DFT results

KBa3NbO6 (R-3c) by DFT (r2SCAN) => EFG Vzz (K) -7.37 ×10²¹ V/m², EFG asymmetry (K) 0.00, modulus of the potassium nuclear quadrupole coupling e²Qq/h 10.7 MHz, K NQR frequency ν_NQR (highest line) 5.37 MHz, EFG Vzz (Ba) -16.8 ×10²¹ V/m², EFG asymmetry (Ba) 0.03
AgIrVO6 (P-31c) by hybrid DFT (HSE06) => calculated minimum direct band gap 0.50 eV
Ti2Nb3Ru5 (#123), at 5 GPa by PET-MAD-S 1.6 (machine-learned potential) => atomic volume 15.0 Å³ per atom
DyAlO3 (Pnma) by DFT (r2SCAN) (remark: 4f levels left out) => (∂Eg/∂T)_V at 300 K -0.74 meV/K, electron-phonon zero-point renormalization of the band gap (fixed lattice) -578 meV, electron-phonon renormalization of the band gap at 300 K (fixed lattice) -694 meV
Pb2CdSnSe4 (#166) by SevenNet-l3i5 (machine-learned potential) => modulus of rigidity (Hill average) 19.68 GPa, Hill-averaged Young's modulus 52.40 GPa, elastic stiffness constant C11 74.44 GPa, elastic stiffness constant C12 38.81 GPa, elastic stiffness constant C13 41.73 GPa, elastic stiffness constant C33 71.91 GPa
Au(111)/Cu2HgSiSe4(010) stack by r2SCAN+rVV10 (remark: this method failed a lab check: work of separation) => separation work 0.880 J/m²
LiPd7 (1 1 1) surface (#225) by RPBE => hydrogen adsorption energy calculated with the RPBE functional -0.55 eV
La6Mg23C (#225) by DFT (r2SCAN) => density of states at the Fermi energy 0.75 per eV per atom
IGZO (#8) by hybrid DFT (HSE06) => strong optical absorption onset E_onset at 10 μm⁻¹ 4.602 eV, R at 589 nm 9.958 %, refractive index n (λ = 589 nm) 1.922, extinction coefficient κ (λ = 589 nm) 0.000, refractive index n (λ = 193 nm) 2.050, extinction coefficient κ (λ = 193 nm) 0.373
Ni5RuZn6 (#65) by DFT (r2SCAN) => density of states at the Fermi energy 0.32 per eV per atom
Y3RuAu2 (#123) by DFT (r2SCAN) => Y 4d orbital occupancy per atom 2.1, centroid of the occupied Y 4d PDOS (EF = 0) -2.39 eV, Ru 4d orbital occupancy per atom 7.5, centroid of the occupied Ru 4d PDOS (EF = 0) -1.77 eV, Au 5d orbital occupancy per atom 9.6, centroid of the occupied Au 5d PDOS (EF = 0) -5.12 eV
Ni2FeSbO6 (#146) by r2SCAN+U and HSE06 => 15 component of the elastic stiffness tensor in Voigt notation 3.7 GPa
YbZnGaAl2 (I4mm) by DFT (r2SCAN) => unscreened Drude plasma frequency ħω_p 3.97 eV, lowest principal unscreened plasma frequency 2.64 eV, position of the lowest plasmon resonance 14.06 eV, total solar absorptance of an opaque surface 41 %, visible light transmission (VLT) through a 10 nm film 16 %, energy width ΔE of the hyperbolic window 0.00 eV
Ra4Nb3VO12 (#229) by r2SCAN+U => electronic density of states N(EF) with SO coupling 0.17 per eV per atom
Ca2GaSi3 (#25) by PET-OMAD-S (machine-learned potential) => atomic volume 20.3 Å³ per atom
Ba2HfAs3 (Cmcm) by r2SCAN+rVV10 => 44 component of the elastic stiffness tensor in Voigt notation 33.7 GPa, 55 component of the elastic stiffness tensor in Voigt notation 28.6 GPa, 66 component of the elastic stiffness tensor in Voigt notation 13.6 GPa
Ca3Zn (#187) by r2SCAN+D3(BJ) => atomic volume 35.2 Å³ per atom
NaCu3Te2 (#166) by DFT (r2SCAN) => ab-plane hole mass 0.87 m₀, effective mass of holes in the c direction 3.9 m₀
Ca2Ni6GeC (#166) by DFT (r2SCAN) => 11 component of the elastic stiffness tensor in Voigt notation 198 GPa, 12 component of the elastic stiffness tensor in Voigt notation 84.0 GPa, 13 component of the elastic stiffness tensor in Voigt notation 107 GPa, 33 component of the elastic stiffness tensor in Voigt notation 199 GPa, 44 component of the elastic stiffness tensor in Voigt notation 68.1 GPa, 14 component of the elastic stiffness tensor in Voigt notation -15.0 GPa
K2ScIO6 (#166) by DFT (r2SCAN) => calculated minimum direct band gap with spin-orbit coupling 2.71 eV
MnBr2 (R-3m) by r2SCAN+U+rVV10 => EFG Vzz (Mn) 0.33 ×10²¹ V/m², EFG asymmetry (Mn) 0.00, modulus of the manganese nuclear quadrupole coupling e²Qq/h 2.60 MHz, Mn NQR frequency ν_NQR (highest line) 0.781 MHz, EFG Vzz (Br) -3.26 ×10²¹ V/m², EFG asymmetry (Br) 0.00
CuGaRhO4 (#91) by r2SCAN+U => Cu local moment 0.61 μ_B, Rh local moment 0.12 μ_B
RbLaF4 (Pnma), holes by r2SCAN + spin-orbit coupling (remark: The holes are so heavy that they may hop rather than move in bands, which the calculation assumes) => thermopower S with 1e+18 carriers/cm³ at 600 K 871 μV K⁻¹, thermopower S with 1e+19 carriers/cm³ at 600 K 672 μV K⁻¹, thermopower S with 1e+20 carriers/cm³ at 600 K 474 μV K⁻¹, thermopower S with 1e+21 carriers/cm³ at 600 K 275 μV K⁻¹
CsRb2OsCl8 (#10) by hybrid DFT (HSE06) => calculated minimum direct band gap 0.61 eV